Simulation summary

DFT-r2SCAN predicts that aluminum monoxycarbide (R-3m) (under an applied pressure of 3 GPa) (remark: doubtful) has a c-axis phonon thermal conductivity κph at T = 300 K of 16.57 W m-1 K-1.

DFT-PBEsol predicts that GeTiO3 (R-3) (remark: doubtful) has a c-axis phonon thermal conductivity κph at T = 300 K of 0.701 W m-1 K-1.